C5H4ClNO (space group Fdd2) by r2SCAN+rVV10 → energy above the ground-state hull 316 meV atom⁻¹, atomisation energy per atom 4.95 eV per atom, density 1.65 g/cc
(20-1) ZrRb2Te3 surface (space group P2_1/c) by r2SCAN+rVV10 → γ_surf 0.39 J/m²
CoPa2C2 (space group I4/mmm) by r2SCAN → mean Pa Bader volume 18.5 Å³, mean Co Bader volume 15.8 Å³, mean C Bader volume 12.2 Å³
Li4GeSiO6 (space group C2) by r2SCAN → energy above the ground-state hull 43 meV atom⁻¹, atomisation energy per atom 5.05 eV per atom, density 3.91 g/cc
Al2TeSe (space group P6_3mc) by r2SCAN+rVV10 → ΔH_f -0.59 eV per atom
Cd3Mg3Se5Te (space group P3m1), -2.4% uniaxial strain along [0001], other dimensions held by HSE06 → lowest optical-branch frequency at the BZ center (negative for an imaginary mode) 22.32 cm⁻¹
Cu2Rh3Ca2B4 (space group Fmmm) by SevenNet-0 (machine-learned potential) → atomic volume 13.9 A^3/atom
VCa5O6 (space group C2/m), +2% uniaxial strain along [010], other dimensions held by MVS (remark: not the ground state) → calculated electronic band gap 1.48 eV
AlB2-type TaB2, -1% uniaxial strain along [11-20] by HSE06 → calculated electronic band gap 0.00 eV [measured: unstrained TaB2 (P6/mmm): band gap = 0 eV (metallic, no gap)]
SnZrHf2N (space group Cmcm) by r2SCAN → ħω_p (intraband, unscreened) 3.55 eV, minimum unscreened ħω_p over polarizations 2.32 eV, lowest bulk plasmon energy 18.05 eV, opaque-surface solar absorptance α_sol 46 %, visible light transmission (VLT) through a 10 nm film 30 %, hyperbolic window width 0.00 eV
(11-21) AgMgY surface (space group P-62m), terminated by a half layer of MgAg over Y and, on the other side, terminated by a half layer of MgAg over 2 Ag by r2SCAN → avg. surface energy γ_s 1.09 J/m², average isotropic surface stress (positive = tensile) 0.3 N/m
WMgC2 (space group I-42d) by HSE06 → calculated electronic band gap 0.52 eV
spinel Rh2MgO4 (space group Fd-3m), conduction electrons by r2SCAN + spin-orbit coupling → Seebeck coefficient α for a doping density of 1e+18/cm³ at 300 K -593 μV K⁻¹, Seebeck coefficient α for a doping density of 1e+19/cm³ at 300 K -395 μV K⁻¹, Seebeck coefficient α for a doping density of 1e+20/cm³ at 300 K -205 μV K⁻¹, Seebeck coefficient α for a doping density of 1e+21/cm³ at 300 K -65 μV K⁻¹
Ru2TaTe6 (space group C2/m) by r2SCAN+rVV10 → μ_0M 0.020 T, spin polarisation P(E_F) -2 %
PdTe4 (space group Pmna) by r2SCAN+rVV10 → sliding energy barrier 4.77 meV/Å^2, sliding barrier ΔE_slide (larger value if there are two inequivalent gaps) 4.77 meV/Å^2
AgCuIn2Te4 (space group I-4), electrons by r2SCAN + spin-orbit coupling (remark: The undoped crystal's own electrons and holes change the coefficient by 10 μV/K or more up to 10¹⁸ per cm³ at 600 K and up to 10¹⁸ at 900 K, and the second set's often at heavier doping and lower temperature too. Those values hang on the gap, and on giving electrons and holes the same relaxation time. r2SCAN usually makes a gap too narrow. HSE06 gives these bands a gap of 0.75 eV) → maximum power factor divided by relaxation time at 300 K with a Seebeck coefficient magnitude of at least 100 μV/K 0.77 ×10¹⁰ W/(m K² s), maximum power factor divided by relaxation time at 600 K with a Seebeck coefficient magnitude of at least 100 μV/K 2.5 ×10¹⁰ W/(m K² s)
C8H12FeKN8 (space group C2/c) by r2SCAN+rVV10 → magnetic moment per atom 0.03 μB per atom
(001) Ag2BaGeS4 surface (space group I-42m) by r2SCAN+rVV10 → E_vac − E_VBM 5.23 eV
RbKB2H8 (space group R-3m) by r2SCAN → shortest B–H distance 1.22 Å, shortest K–H distance 2.74 Å, shortest Rb–H distance 2.92 Å
La3Ba2Si3O12F (space group P6_3/m) by r2SCAN → bulk-to-shear modulus ratio 2.19, longitudinal wave speed c_L 5.78 km s⁻¹, v_t 3.08 km s⁻¹, mean sound speed 3.44 km s⁻¹, Θ_D 414 K, κ_ph,min 1.1 W/m·K
Sc2TiZn (space group P4/mmm) by r2SCAN → shear elastic modulus 45.9 GPa, E-modulus 114 GPa, Poisson coefficient 0.25, density 4.23 g/cc, bulk modulus under hydrostatic loading 74.7 GPa, universal elastic anisotropy (A_U) 1.3
Zn5Ag (space group Cmmm), -1.5% uniaxial strain along [010] by rev-vdW-DF2 → calculated electronic band gap 0.00 eV
Pd6La2Si (space group R-3m) by r2SCAN → plasma energy ħω_p 3.84 eV, v_F,rms 5.34 ×10⁵ m/s, resistivity–mean free path product (ρλ) 19.4 ×10⁻¹⁶ Ω m², smallest principal plasma frequency 3.25 eV, highest plasma frequency ω_p in any direction 4.81 eV, best-axis ρλ 13.1 ×10⁻¹⁶ Ω m²
matteuccite (NaHSO4·H2O) by r2SCAN → wavenumber ν̃ of the most intense IR line 2993 cm⁻¹, integrated molar absorption coefficient of the strongest IR band 1982 km/mol, infrared intensity sum 7522 km/mol, maximum polar LO phonon wavenumber 3632 cm⁻¹
La6C2N (space group C2/m) by r2SCAN+rVV10 → atomic volume 27.0 A^3/atom
AlNi2Y4Ge4 (space group C2/m) by r2SCAN → C44 76.3 GPa, C55 50.7 GPa, C66 77.8 GPa, C15 -16.4 GPa, C25 10.6 GPa, C35 2.7 GPa
LaNb2Ge2 (space group I4/mmm) by r2SCAN → atomic volume 20.9 A^3/atom
Al6Ag2Pd (space group Immm) by r2SCAN → reflection dip wavelength λ_dip 530 nm, reflectance at the local minimum of the reflection spectrum 29 %
MnInF4 (space group P-1) by r2SCAN+U → Néel temperature 18 K, mean-field estimate of the ordering temperature 33 K, Curie–Weiss θ -36 K, width of the magnon spectrum 3.6 meV, highest magnon speed 1.8 km s⁻¹, lowest magnon velocity 0.62 km s⁻¹
SnHfO4 (space group C2/c) by PBEsol (remark: without LO-TO splitting) → highest phonon wavenumber at q = 0 (without LO–TO splitting) 716 cm⁻¹
Sc5PS5 (space group C2/m) by r2SCAN → reflection dip wavelength λ_dip 690 nm, reflectance at the local minimum of the reflection spectrum 8 %
Pd3B (space group P6_322) by r2SCAN → V_zz(Pd) 3.15 ×10²¹ V/m², EFG asymmetry (Pd) 0.56, magnitude of e²qQ/h at the Pd site 50.3 MHz, highest-frequency Pd NQR line 14.3 MHz, V_zz(B) 0.06 ×10²¹ V/m², EFG asymmetry (B) 0.00